Compound, Space group, Case, Functional, Remark, Result
CdSnGe2O6, C2/c, -, PBEsol, -, calculated smallest direct gap 1.346 eV
Mn2Ge, P63/mmc, -0.5% biaxial strain in the (0001) plane, HSE06, -, density of states within about 0.2 eV of the Fermi level 0.614 states/eV per atom; spin polarisation near the Fermi level -53.96 %; largest spin moment on one atom 4.254 μB
NaGa3N3H, P3m1, -, Boltzmann equation in r2SCAN, -, "share of the lattice thermal conductivity that is tunnelling between modes at 300 K by the Boltzmann equation in r2SCAN 0.69 %; ratio of the lattice thermal conductivity in r2SCAN at 300 K in the best direction to that in the worst 17.0; lattice thermal conductivity in r2SCAN at 300 K in the worst direction 2.51 W/(m K); mean width of the phonons, as a share of their frequency, in r2SCAN at 300 K 0.7 %; mean lattice thermal conductivity at 300 K by the Boltzmann equation in r2SCAN 29.18 W/(m K)"
K₂TlVCl₆, "P1̄, no. 2", -, r2SCAN+U+rVV10, -, field gradient Vzz (V) 7.33 ×10²¹ V/m²; field gradient's asymmetry (V) 0.38; quadrupole coupling size (V) 9.21 MHz; highest NQR line (V) 1.95 MHz
Pd₂S₃, "Cmcm, no. 63", -, r2SCAN+rVV10, -, energy above hull 74 meV/atom; cohesive energy 3.94 eV/atom; density 5.14 g/cm³
Fe₅Al₆(0 0 1) surface, "Immm, no. 71", -, r²SCAN, -, work function 4.41 eV
CaSc2Pd4Ga, R-3m, -, r²SCAN, -, field gradient Vzz (Ca) 0.02 ×10²¹ V/m²; field gradient Vzz (Sc) 2.80 ×10²¹ V/m²; field gradient's asymmetry (Sc) 0.00; quadrupole coupling size (Sc) 14.9 MHz; highest NQR line (Sc) 3.19 MHz; field gradient Vzz (Ga) -3.22 ×10²¹ V/m²
K₂PbUCl₈, "P2/m, no. 10", -, r2SCAN+U, -, electron density of states mass 16 m_e; effective density of conduction states at 300 K 1.5e+21 per cm³; distance to the next conduction band of its spin 0.44 eV; distance to the conduction bottom of the other spin 1.07 eV; hole mass 2.4 m_e; hole density of states mass 2.4 m_e
ilmenite-type ZnTiO₃, "R3̄, no. 148", "Li atom occupying a Zn lattice site, growth conditions most conducive to defect formation", r2SCAN with HSE06 band edges, -, formation energy with Fermi level at valence band top (charge +1) 1.30 eV; formation energy with Fermi level at valence band top (charge -1) 2.63 eV
CuCoRhF₆, "P312, no. 149", magnetic ordering: UUD, LDA+U, -, magnetic moment 0.11 μB per atom
DyCuCd, "P6̄2m, no. 189", -, r²SCAN, -, shear modulus 32.8 GPa; Young's modulus 86.6 GPa; Poisson ratio 0.32; density 9.16 g/cm³; hydrostatic bulk modulus 80.4 GPa; universal anisotropy index 1.0
non-crystalline Ge₃₃.₃₃O₆₆.₆₇, -, "In atom occupying a Ge site, site-averaged", HSE06, this method failed its lab check; a learned potential made the glass, transition level above valence band (0/-1) 1.85 eV; transition level below conduction band (0/-1) 3.37 eV
BaSrCa₂Zn, "P4/mmm, no. 123", -, rMS-RPBEl, -, volume 47.5 Å³ per atom
LiMgAl3H12, P21/c, -, r2SCAN shifted to the HSE06 gap, -, refractive index at long wavelengths 1.65; electronic permittivity 2.72; refractive index at 589 nm 1.68; birefringence at long wavelengths 0.004; birefringence at 589 nm 0.005; Abbe number 29
FePt₄, "R3̄m, no. 166", -, r²SCAN, -, permittivity at 633 nm (ε1) -18; permittivity at 633 nm (ε2) 23
CaAg₂MgF₆, "P2₁/c, no. 14", p-type transport, HSE06 + spin-orbit coupling, "The holes are so heavy that they may hop rather than move in bands, which the calculation assumes", Seebeck coefficient at 600 K (doping 1e+18 per cm³) 874 μV/K; Seebeck coefficient at 600 K (doping 1e+19 per cm³) 675 μV/K; Seebeck coefficient at 600 K (doping 1e+20 per cm³) 477 μV/K; Seebeck coefficient at 600 K (doping 1e+21 per cm³) 279 μV/K